Calculations on the barium magnesium chloride Ba₂MgCl₆ in No. 189 with r2SCAN+rVV10 yield a volume of the conventional unit cell of 225.3 Å³ and a number of atoms in the cell of 9. With PBE+D3(BJ), we obtain for ZnSiN₂ in No. 187 a volume of the conventional unit cell (Z = 1) of 46.11 Å³. Calculations on Li3DyPd8Sn4 in P4/mmm with DFT (r2SCAN) yield a volume of the conventional unit cell (Z = 1) of 264.6 Å³ and a volume per atom of 16.54 Å³. With hybrid DFT (HSE06), we obtain for the silver zinc platinum oxide Ag₂ZnPtO₄ in No. 162 a volume of the conventional unit cell (24 atoms) of 312.5 Å³ and a volume per atom of 13.02 Å³. With PBE+U, we obtain for SmPb2VO6 in C2/c a volume of the conventional unit cell of 572.4 Å³ and a number of formula units Z of 4. Calculations on the tin silicide Sn₃Si₅ in No. 38 with DFT (r2SCAN) yield a volume of the conventional unit cell of 401.8 Å³ and a number of atoms in the cell of 16. With RPBE, we obtain for the Pt-Cu compound PtCu₃ in No. 221 a volume of the conventional unit cell (4 atoms) of 53.67 Å³. With MACE-MPA-0 (machine-learned potential), we obtain for the Cu-Co-Ni compound CuCo₂Ni in No. 123 a volume of the conventional unit cell of 44.90 Å³ and a number of atoms in the cell of 4. With DFT (r2SCAN), we obtain for KZr₂O₂N in No. 194 a volume of the conventional unit cell of 161.9 Å³ and a number of atoms in the cell of 12. Calculations on ZrSi₂O₆ in No. 162 with DFT (r2SCAN) yield a volume of the conventional unit cell of 84.87 Å³, a number of formula units Z of 1 and a volume per atom of 9.430 Å³. With hybrid DFT (HSE06), we obtain for Ca₂Sb₂O₅ in No. 11 a volume of the conventional unit cell of 309.8 Å³ and a number of formula units Z of 2. Calculations on BeZn4S4Te in R3m with PBEsol+U yield a volume of the conventional unit cell (hexagonal axes, Z = 3) of 584.6 Å³. Calculations on the palladium platinum nickel silicide PdPt₂Ni₃Si₆ in No. 99 with DFT (PBEsol) yield a volume of the conventional unit cell (Z = 1) of 154.8 Å³. Calculations on (ClO₂)PF₆ in No. 15 with r2SCAN+rVV10 yield a volume of the conventional unit cell (Z = 4) of 502.4 Å³ and a volume per atom of 12.56 Å³. With rev-vdW-DF2, we obtain for CdMg₂S₂Se in No. 160 a volume of the conventional unit cell (hexagonal axes, 18 atoms) of 458.9 Å³. With AM05, we obtain for BaSr3Bi2S in I4mm a volume of the conventional unit cell of 536.7 Å³, a number of formula units Z of 2 and a volume per atom of 38.34 Å³.